Sc-Zn-Sn compound ScZn2Sn2 (Cmcm)
functional: r²SCAN
stiffness coefficient c11: 136 GPa
stiffness coefficient c12: 55.7 GPa
stiffness coefficient c13: 42.9 GPa
stiffness coefficient c22: 103 GPa
stiffness coefficient c23: 56.9 GPa
stiffness coefficient c33: 133 GPa